Calculated properties

Crystal & Symmetry & Theory & abs. cross section per particle volume (small sphere in water, 400–700 nm) [μm²/μm³] & abs. cross section per particle volume (small sphere in water, 700–1350 nm) [μm²/μm³] \\
\hline
orthorhombic La$_2$Pt$_8$As & No. 38 & r²SCAN & 16 & 4.1 \\
hexagonal Eu$_2$PtSi$_3$ & No. 191 & r²SCAN & 13 & 8.9 \\
orthorhombic La$_3$Ir$_3$Si$_7$ & No. 38 & r²SCAN & 17 & 5.2 \\
Ba2Mg4Ga3Al & P-4m2 & r²SCAN & 17 & 9.1 \\
orthorhombic TaFeNiRu & No. 47 & r²SCAN & 8.1 & 3.2 \\
triclinic AuAsSe & No. 1 & r²SCAN & 16 & 3.1 \\
RhPt2Ga8 & C2/m & r²SCAN & 14 & 4.6 \\
rhombohedral Li$_8$AuIn$_2$ & No. 166 & r²SCAN & 43 & 3.4 \\
ZnIn2Ga6 & P2/m & r²SCAN & 4.3 & 1.2 \\
tetragonal YbPb & No. 123 & r²SCAN & 22 & 4.4 \\
rhombohedral Mo$_3$N$_2$ & No. 166 & r²SCAN & 11 & 5.4 \\
tetragonal EuNi$_2$As$_2$ & No. 139 & r²SCAN & 25 & 7.0 \\
tetragonal Ag$_4$Zn$_4$Ga & No. 139 & r²SCAN & 11 & 2.0 \\
orthorhombic HfPd$_4$Zn$_3$ & No. 51 & r²SCAN & 18 & 5.2 \\
orthorhombic WMoB & No. 69 & r²SCAN & 11 & 5.4 \\
orthorhombic V$_6$Mo$_5$Ir & No. 71 & r²SCAN & 9.6 & 3.6 \\